Benchmark for Mn3C (Pnma)

Formation energy
- calculated, DFT-PBEsol: -0.206 eV/atom
- calculated, PET-OMat-S (machine-learned potential): -0.168 eV/atom
- calculated, DFT-r2SCAN: 0.021 eV/atom
- calculated, DFT-PBE: -0.06 eV/atom
- calculated, MACE-MPA-0 (machine-learned potential): -0.159 eV/atom
- lab: -3.6 kcal/mol, or -0.039 eV/atom (formation enthalpy, 298 K)
- lab: -15.1 kJ/mol, or -0.0391 eV/atom (formation enthalpy, 298 K)

Heat capacity at 300 K
- calculated, DFT-r2SCAN: 88.4 J/(K mol Mn3C)
- lab: 93.47 J/(mol K) (heat capacity, 298.15 K)
- lab: 93.55 J/(mol K) (heat capacity, 298.15 K)

Density
- calculated, DFT-r2SCAN: 6.84 g/cm³
- calculated, DFT-PBEsol: 8.3 g/cm³
- calculated, DFT-PBE: 7.98 g/cm³
- lab: 7.53 g/cm³ (X-ray)

Thermal expansion at 300 K
- calculated, DFT-r2SCAN: 11.8 10⁻⁶/K
- lab: 7 10⁻⁶/K